Calculated properties

| crystal | symmetry | case | functional | remark | result |
|---|---|---|---|---|---|
| ScPt6Zn | P4/mmm | - | r²SCAN+SOC | - | electronic DOS in a window of about ±0.2 eV centered on the Fermi energy 0.716 states/eV per atom |
| epsilon1-Cu3Ge | Pmmn | +3% biaxial strain in the (010) plane, other dimensions held | r2SCAN | - | electronic DOS in a window of about ±0.2 eV centered on the Fermi energy 0.281 states/eV per atom; strain-induced change in total energy 20.09 meV/atom; avg. in-plane stress (+ = tension) 7.960 GPa |
| ZrTiCo2Cu2In2 | P-4m2 | - | HSE12s+SOC | - | electronic DOS in a window of about ±0.2 eV centered on the Fermi energy 0.408 states/eV per atom |
| Sc-Zr compound Sc3Zr | P6_3/mmc, #194 | (0001) surface, film 10.1 angstroms in thickness | PBEsol | - | electronic DOS in a window of about ±0.2 eV centered on the Fermi energy 2.075 states/eV per atom |
| ScPd2In2 | P-3m1 | - | r2SCAN | - | electronic DOS in a window of about ±0.2 eV centered on the Fermi energy 0.344 states/eV per atom; direction-averaged Drude plasma frequency 4.736 eV; intraband plasma energy for polarisation parallel to the basal plane 4.102 eV; ω_p ∥ c 5.800 eV; ρ × λ (directional average) 16.96 10⁻¹⁶ Ω m²; ρλ perpendicular to the c-axis 23.04 10⁻¹⁶ Ω m² |
| iron boride (FeB4) | P6_3/mmc, #194 | (10-10) surface, film 4.9 angstroms in thickness | HSE06 | - | electronic DOS in a window of about ±0.2 eV centered on the Fermi energy 0.157 states/eV per atom; spin polarization P close to the Fermi level -42.13 %; maximum atom-resolved spin moment 2.837 Bohr magnetons |
| MnP-type RhGe | - | - | LDA | - | electronic DOS in a window of about ±0.2 eV centered on the Fermi energy 0.449 states/eV per atom |
| Y4Ge2N | I4/mmm, #139 | - | optB86b-vdW | - | electronic DOS in a window of about ±0.2 eV centered on the Fermi energy 0.727 states/eV per atom |
| InYTe2 | Cccm | - | r2SCAN | - | electronic DOS in a window of about ±0.2 eV centered on the Fermi energy 0.368 states/eV per atom |
| TiMoSn | I4/mmm | (110) surface, 8.9 Å film | r²SCAN+D3(BJ) | - | electronic DOS in a window of about ±0.2 eV centered on the Fermi energy 0.910 states/eV per atom |
| titanium palladium germanide (TiPdGe) | P6_3mc, #186 | - | v2-sregTM | - | electronic DOS in a window of about ±0.2 eV centered on the Fermi energy 0.385 states/eV per atom |
| BaZn2AlSn | I4mm | - | HSE06 | - | electronic DOS in a window of about ±0.2 eV centered on the Fermi energy 0.268 states/eV per atom |
| aluminum boride (AlB) | R-3m, #166 | - | HSE06 | - | electronic DOS in a window of about ±0.2 eV centered on the Fermi energy 0.174 states/eV per atom; ⟨v_F⟩ 14.44 10⁵ m/s |
| Co-Pd-Ni compound Co4PdNi | P-6m2, #187 | - | r2SCAN | - | electronic DOS in a window of about ±0.2 eV centered on the Fermi energy 0.597 states/eV per atom; spin polarization P close to the Fermi level -54.09 %; Hill shear modulus 99.45 GPa; polycrystalline Young's modulus (Hill) 258.1 GPa; c11 360.9 GPa; c12 154.9 GPa |
| Mg-Y-Al compound Mg2Y3Al | P-3m1, #164 | at the lattice parameters of Mg2Y3In | PBEsol | - | electronic DOS in a window of about ±0.2 eV centered on the Fermi energy 1.005 states/eV per atom; direction-averaged Drude plasma frequency 2.984 eV; intraband plasma energy for polarisation parallel to the basal plane 3.027 eV; ω_p ∥ c 2.897 eV; ρ × λ (directional average) 17.77 10⁻¹⁶ Ω m²; ρλ perpendicular to the c-axis 17.79 10⁻¹⁶ Ω m² |
| molybdenum sulfide (Mo2S3) | P2_1/m, #11 | +2.25% (001) biaxial strain, out-of-plane dimension fixed | r2SCAN | doubtful: the average over energy may be far from the value at the Fermi level itself, and can even change the other way | electronic DOS in a window of about ±0.2 eV centered on the Fermi energy 0.408 states/eV per atom |
| Sr2Ag2Ge | C2/c | (010) surface, 11.9 Å film | HSE06 | - | electronic DOS in a window of about ±0.2 eV centered on the Fermi energy 0.348 states/eV per atom |
| EuIrPb | P4/nmm | at 4 GPa | PBEsol | - | electronic DOS in a window of about ±0.2 eV centered on the Fermi energy 2.121 states/eV per atom; spin polarization P close to the Fermi level 72.52 %; maximum atom-resolved spin moment 6.478 Bohr magnetons |
| B3N2As | P3m1 | on the lattice of B3N2P | SCAN | - | electronic DOS in a window of about ±0.2 eV centered on the Fermi energy 0.076 states/eV per atom |
| Mn-In compound MnIn | P6/mmm, #191 | - | LDA | - | electronic DOS in a window of about ±0.2 eV centered on the Fermi energy 1.214 states/eV per atom; spin polarization P close to the Fermi level -61.79 %; maximum atom-resolved spin moment 2.964 Bohr magnetons |
| Ti-Mo compound Ti5Mo3 | P4/mmm, #123 | - | LDA | - | electronic DOS in a window of about ±0.2 eV centered on the Fermi energy 1.563 states/eV per atom |
| Ta4W5 | P-3m1 | - | r²SCAN+SOC | - | electronic DOS in a window of about ±0.2 eV centered on the Fermi energy 0.644 states/eV per atom |
| titanium selenide (Ti3Se4) | C2/m, #12 | - | optB88-vdW | - | electronic DOS in a window of about ±0.2 eV centered on the Fermi energy 0.917 states/eV per atom |
| CsCuAs | C2/m | -1% biaxial strain in the (100) plane | PBEsol | - | electronic DOS in a window of about ±0.2 eV centered on the Fermi energy 0.678 states/eV per atom |